DFT results

## Re2GaC (P63/mmc), at 10 GPa
CHGNet 0.3.0 (machine-learned potential) results
average volume per atom: 12 Å³/atom

## RhYP (P2₁3)
r2SCAN results
absorption cross section per particle volume (C_abs/V) for a small sphere immersed in water, 400 to 700 nm: 15 μm²/μm³
absorption cross section per particle volume (C_abs/V) for a small sphere immersed in water, 700 to 1350 nm: 5.0 μm²/μm³

## Al₄BaS₇ (Pmn2₁), Alᵢ
r2SCAN with HSE06 band edges results
remark: further charges may be stable
number of unpaired electrons in the +3 charge state: 0.00
number of unpaired electrons in the +2 charge state: 1
number of unpaired electrons in the +1 charge state: 0.00

## La2NiIn8 (P4/mmm)
r2SCAN results
DOS at the Fermi level: 0.43 per eV per atom

## Ni₃Cu₂S₄ (R3̄m)
r2SCAN+rVV10 results
calculated density: 5.08 g/cm^3
decomposition energy ΔEd (compound minus competing phases): 82 meV atom⁻¹
cohesive energy: 4.25 eV atom⁻¹
DOS(EF): 0.65 per eV per atom

## MnPS₄ (C2/m), at 600 K
r2SCAN+rVV10 results
remark: metallic, and in good metals electrons carry most of the heat; the lattice part leaves out scattering by electrons, so may be too high
a-axis lattice thermal conductivity: 4.0 W m⁻¹ K⁻¹
LTC along the b-axis: 11 W m⁻¹ K⁻¹
lattice thermal conductivity κl in the c direction: 16 W m⁻¹ K⁻¹

## HfBa₇N₆ (Pbcn)
r2SCAN results
theoretical lowest direct bandgap: 1.60 eV
theoretical SOC-corrected band gap: 1.56 eV

## Mg₅BaSi₂ (Immm)
r2SCAN results
⟨q_Bader⟩(Ba): 1.14 e
⟨q_Bader⟩(Si): -3.18 e

## Sb₆SeS₅ (P1), at 2 GPa
r2SCAN+D3(BJ) results
D(E) averaged from about 0.4 eV below to about 0.4 eV above EF: 0.135 states/eV per atom

## WMo2O6 (P-31m)
r2SCAN+U results
K0: 241 GPa

## Pt₅Yb (P6/mmm), +0.8% uniaxial strain along [0001]
PBEsol results
elastic strain energy: 1.085 meV atom⁻¹
uniaxial stress σ (positive in tension): 2.675 GPa

## Heusler Ir2MnAl (Fm-3m)
r2SCAN results
average volume per atom: 14 Å³/atom

## orthorhombic AlGaN₂(100) [wurtzite (11-20)] covered by cubic YIr₂(100)
r2SCAN+rVV10 results
remark: this method failed a lab check: work of separation
work of separation: 2.58 J/m^2

## Zr5CN4 (R-3m)
r2SCAN results
superconducting gap Δ: 1.5 meV
relative spread of SC gap values: 41 %
London magnetic penetration depth: 36 nm
SC coherence length (ξ): 74 nm
electronic specific heat coefficient γ including electron-phonon enhancement: 12 mJ/(K² mol of formula units)
density of states at the Fermi level for both spins: 0.30 per eV per atom

## Co2Fe3Ti(PO4)6 (R3)
r2SCAN+U results
Bader volume averaged over Co sites: 9.8 Å3
Bader volume averaged over Fe sites: 7.5 Å3
Bader volume averaged over Ti sites: 6.7 Å3
Bader volume averaged over P sites: 2.8 Å3
Bader volume averaged over O sites: 15.0 Å3

## Ru₆Ca₄O₁₉ (I23)
r2SCAN results
largest sphere-integrated spin magnetic moment: 1.34 μ_B

## ordered Mg₀.₅Hg₀.₅Te (P4̄m2), +1% biaxial strain in the (001) plane, other dimensions held
vdW-DF3-opt1 results
remark: without LO-TO splitting
maximum zone-center phonon frequency (no LO-TO splitting): 241 cm-1

## C19H17NO3 (P-1)
HSE06 results
theoretical band-gap energy: 2.8 eV

## RuPtO₄ (I4₁md)
r2SCAN results
largest sphere-integrated spin magnetic moment: 0.90 μ_B
splitting between spin-up and spin-down bands averaged over the top 1 eV of filled states: 0.119 eV
average spin splitting within 1 eV above the conduction band minimum: 0.091 eV
min E(other magnetic orders) − min E(altermagnetic orders): 16 meV per magnetic atom

## MgSi₂₃ (Pm3̄n), at 300 K
r2SCAN results
phonon thermal conductivity (κph): 8.6 W m⁻¹ K⁻¹
isotope-pure lattice thermal conductivity (LTC): 8.8 W m⁻¹ K⁻¹
lattice contribution to the thermal conductivity with 100 nm grains: 4.7 W m⁻¹ K⁻¹
lattice component of thermal diffusivity: 5.6 mm²/s
volumetric specific heat at constant volume: 1.54 MJ/(m³ K)
heat-capacity-weighted phonon–phonon linewidth in per cent of frequency: 1.4

## Rb₄PoO₄ (P1̄)
r2SCAN shifted to the HSE06 gap results
refractive index at 43° from [001] at a wavelength of 589 nm: 1.84
index of refraction at 589 nm along a principal axis tilted 34° from a: 1.91
refractive index at 589 nm in a direction 25° from the b axis: 1.96

## Ba3NF3 (P21/m)
r2SCAN shifted to the HSE06 gap results
refractive index in the long-wavelength limit: 1.91
high-frequency dielectric constant: 3.64
RI at 589 nm: 2.03
birefringence in the long-wavelength limit: 0.034
birefringence at a wavelength of 589 nm: 0.050
photon energy at which the direct absorption coefficient reaches 1 μm⁻¹: 2.64 eV

## Au2Cu3In (P-6m2), on the lattice of Au2Ag3In
SOGGA results
remark: doubtful: a control may not isolate what it is meant to, or may not be quite as described
D(E) averaged from about 0.2 eV below to about 0.2 eV above EF: 0.317 states/eV per atom

## PtTaTi₂ (P4₂/mmc)
r2SCAN results
DOS at the Fermi level: 0.67 per eV per atom